{"compound": "KBaAg2Po4", "space_group": "No. 107", "method": "r2SCAN meta-GGA", "theoretical density [g/cm³]": 7.49, "energy relative to competing phases [meV atom⁻¹]": -10, "energy of cohesion [eV per atom]": 2.90, "electronic density of states at the Fermi level N(EF) [per eV per atom]": 0.22}
{"compound": "Sr2MnMoO6", "space_group": "No. 87", "method": "r²SCAN+U", "Vzz at the Sr nucleus [×10²¹ V/m²]": -5.89, "quadrupole asymmetry parameter for strontium": 0.01, "Sr quadrupolar coupling constant CQ (absolute value) [MHz]": 43.5, "frequency of the uppermost Sr NQR line [MHz]": 7.25, "Vzz at the Mn nucleus [×10²¹ V/m²]": -1.67, "quadrupole asymmetry parameter for manganese": 0.95}
{"compound": "ScZrTaO6 (100)", "space_group": "No. 102", "system": "4.8 Å thick", "method": "GGA-PBEsol", "surface electron affinity [eV]": 3.77}
{"compound": "AlB2N3", "space_group": "No. 119", "system": "+2.25% biaxial (110) strain at constant perpendicular cell length", "method": "GGA-PBEsol", "computed band gap [eV]": 2.83}